Computed values

r²SCAN predicts that Sr2PtCuIn4 (Amm2) has an average Bader volume of Sr of 20.0 Å^3, an average Bader volume of Pt of 28.0 Å^3, an average Bader volume of Cu of 19.8 Å^3 and an average Bader volume of In of 27.2 Å^3. r²SCAN predicts that Ca2Pd3As (R-3m) has an average Bader volume of Ca of 13.5 Å^3, an average Bader volume of Pd of 21.5 Å^3 and an average Bader volume of As of 21.1 Å^3. r²SCAN gives HfTi2Ga (P4/mmm) an average Bader volume of Hf of 19.0 Å^3, an average Bader volume of Ti of 14.0 Å^3 and an average Bader volume of Ga of 23.0 Å^3. r²SCAN gives La3NiSn2 (Pnma) an average Bader volume of La of 26.7 Å^3, an average Bader volume of Ni of 21.6 Å^3 and an average Bader volume of Sn of 39.0 Å^3.